1. Ag2CdSnS4 (space group Pm, No. 6): r²SCAN+rVV10 phonon entropy at 50 K 73.6 J/(mol K), phonon entropy at 100 K 144.0 J/(mol K), phonon entropy at 200 K 248.0 J/(mol K), phonon entropy at 298 K 319.2 J/(mol K), phonon entropy at 600 K 453.6 J/(mol K), phonon entropy at 1000 K 554.4 J/(mol K) [experiment: Ag2CdSnS4 (phase not stated): standard entropy 294.4 J/(mol K) (298 K)]
2. Ca4Ti3O10 (space group Pbca, No. 61): r2SCAN meta-GGA phonon entropy at 50 K 14 J/(mol K), phonon entropy at 100 K 66 J/(mol K), phonon entropy at 200 K 204 J/(mol K), phonon entropy at 298 K 325 J/(mol K), phonon entropy at 600 K 583 J/(mol K), phonon entropy at 1000 K 790 J/(mol K) [experiment: standard entropy 328.44 J/(mol K) (298 K)]
3. Sr3Ga2Sb4 (space group C2/c): r²SCAN+rVV10 phonon entropy at 50 K 67.5 J/(mol K), phonon entropy at 100 K 169.2 J/(mol K), phonon entropy at 200 K 306.0 J/(mol K), phonon entropy at 298 K 392.4 J/(mol K), phonon entropy at 600 K 546.3 J/(mol K), phonon entropy at 1000 K 660.6 J/(mol K)
4. Sr3AcFe2O8 (space group Amm2, No. 38): r²SCAN+U phonon entropy at 50 K 22 J/(mol K), phonon entropy at 100 K 88 J/(mol K), phonon entropy at 200 K 225 J/(mol K), phonon entropy at 298 K 335 J/(mol K), phonon entropy at 600 K 557 J/(mol K), phonon entropy at 1000 K 729 J/(mol K)
5. YOCl (space group R-3m): r²SCAN+rVV10 phonon entropy at 50 K 4.5 J/(mol K), phonon entropy at 100 K 18.6 J/(mol K), phonon entropy at 200 K 48.6 J/(mol K), phonon entropy at 298 K 72.6 J/(mol K), phonon entropy at 600 K 120.3 J/(mol K), phonon entropy at 1000 K 157.8 J/(mol K)
6. Rh3InSnSe2 (space group R-3m): r2SCAN meta-GGA phonon entropy at 50 K 37.1 J/(mol K), phonon entropy at 100 K 102.9 J/(mol K), phonon entropy at 200 K 200.2 J/(mol K), phonon entropy at 298 K 264.6 J/(mol K), phonon entropy at 600 K 383.6 J/(mol K), phonon entropy at 1000 K 471.8 J/(mol K)
7. PbFCl-type BaIF: r²SCAN+rVV10 phonon entropy at 50 K 21.6 J/(mol K), phonon entropy at 100 K 53.1 J/(mol K), phonon entropy at 200 K 96.9 J/(mol K), phonon entropy at 298 K 125.1 J/(mol K), phonon entropy at 600 K 176.1 J/(mol K), phonon entropy at 1000 K 214.2 J/(mol K)
8. ZnAl4O7 (space group C2/c, No. 15): r2SCAN meta-GGA phonon entropy at 50 K 7 J/(mol K), phonon entropy at 100 K 36 J/(mol K), phonon entropy at 200 K 107 J/(mol K), phonon entropy at 298 K 175 J/(mol K), phonon entropy at 600 K 340 J/(mol K), phonon entropy at 1000 K 481 J/(mol K)
9. ordered Mg0.25Hg0.75Se (space group P-43m, No. 215): r²SCAN+rVV10 phonon entropy at 50 K 24.2 J/(mol K), phonon entropy at 100 K 45.4 J/(mol K), phonon entropy at 200 K 74.6 J/(mol K), phonon entropy at 298 K 93.2 J/(mol K), phonon entropy at 600 K 127.4 J/(mol K), phonon entropy at 1000 K 152.6 J/(mol K)
10. Tl2VBr2Cl4 (space group C2/m, No. 12): r²SCAN+U+rVV10 phonon entropy at 50 K 97.2 J/(mol K), phonon entropy at 100 K 192.6 J/(mol K), phonon entropy at 200 K 321.3 J/(mol K), phonon entropy at 298 K 405.0 J/(mol K), phonon entropy at 600 K 558.0 J/(mol K), phonon entropy at 1000 K 671.4 J/(mol K)
11. FeN2 (space group Pnnm, No. 58): r2SCAN meta-GGA phonon entropy at 50 K 0.6 J/(mol K), phonon entropy at 100 K 4.5 J/(mol K), phonon entropy at 200 K 19.5 J/(mol K), phonon entropy at 298 K 35.7 J/(mol K), phonon entropy at 600 K 75.9 J/(mol K), phonon entropy at 1000 K 111.0 J/(mol K)
12. AuAlTe2 (space group Ibam, No. 72): r²SCAN+rVV10 phonon entropy at 50 K 42.0 J/(mol K), phonon entropy at 100 K 82.8 J/(mol K), phonon entropy at 200 K 138.4 J/(mol K), phonon entropy at 298 K 175.2 J/(mol K), phonon entropy at 600 K 242.8 J/(mol K), phonon entropy at 1000 K 293.2 J/(mol K)